Simulation summary

Crystal, Symmetry, System, experiment, Method, Result
FePtP6, #201, -, -, r2SCAN, density 5.89 g/cm³; energy above competing phases -7 meV/atom; cohesive energy 4.36 eV/atom
Sr2OsN4, #11, -, -, r2SCAN, hole mass (along b) 1.6 m_e; hole mass (at 7° from [101]) 6.5 m_e; hole mass (at 5° from [10−1]) 9.4 m_e
Pd2HfGa, P63/mmc, -, -, r2SCAN, mean interband ε2 from 800 to 2500 nm 21
MgMn3Pt12, #123, -, -, r2SCAN + SOC, magnetic anisotropy constant -0.52 MJ/m³; magnetic anisotropy energy -0.26 meV per magnetic atom; spin magnetisation 0.68 T
ScMg3Rh3, #65, -, -, r2SCAN, colour CIELAB (L*) 77; colour CIELAB (a*) -1; colour CIELAB (b*) 3; colour CIELAB (C*) 3
La6As2PS3, #12, -, -, r2SCAN+rVV10, calculated band gap 0.00 eV
cubic BaSnO3, Pm-3m, "(110) surface, ending in half a plane of O over BaSnO, from the bulk band edges", BaSnO3 (Pm-3m): surface electron affinity = 3.91 eV, r2SCAN, surface electron affinity 5.23 eV
BiNiTaO6, P42nm, -, -, r2SCAN+U, largest spin moment within a sphere 1.71 μB; best other order less best altermagnet -3.6 meV per magnetic atom